YScPd14 in P4/mmm / r2SCAN / reflectance (λ = 450 nm) 59 % / reflectance (λ = 550 nm) 52 % / reflectance (λ = 633 nm) 56 % / reflectance (λ = 650 nm) 56 %
calcium magnesium sulfide Ca$_{3}$MgS$_{4}$ in P4/mmm, no. 123 / r2SCANh / volume per atom 22 Å3/atom